Simulation summary

With N12, we obtain for In₄P₃Sb (space group I4̄2m, no. 121) a cell volume V of 433.7 Å³, a number of formula units Z of 2 and a volume per atom of 27.11 Å³.
With DFT (PBEsol), we obtain for K₃H₂Cl (space group P3̄m1, no. 164) a volume of the unit cell (Z = 1) of 150.4 Å³.
With HSE06+D3(BJ), we obtain for C₁₂H₁₂N₂Te₂ (space group P1̄, no. 2) a unit-cell volume (Z = 1) of 313.3 Å³ and a volume per atom of 11.19 Å³.
With MACE-MPA-0 (machine-learned potential), we obtain for Al2Au (space group I4/mcm) a unit cell volume of 212.9 Å³ and a number of formula units Z of 4.
Calculations on KPbCO₃F (space group P6̄m2, no. 187) with SevenNet-0+D3(BJ) (machine-learned potential) yield a volume of the conventional unit cell of 118.5 Å³, a number of atoms in the cell of 7 and a volume per atom of 16.93 Å³.
Calculations on Na₄Fe₃OsO₁₂ (space group P1̄, no. 2) with r²SCAN+U yield a cell volume V (Z = 1) of 211.4 Å³.
With r2SCAN meta-GGA, we obtain for Hf₅C₄Bi₃ (space group C2/m, no. 12) a unit-cell volume (24 atoms) of 450.2 Å³.
Calculations on Ca₃Au (space group Pnma, no. 62) with r2SCAN meta-GGA yield a cell volume V of 527.0 Å³, a number of formula units Z of 4 and a volume per atom of 32.94 Å³.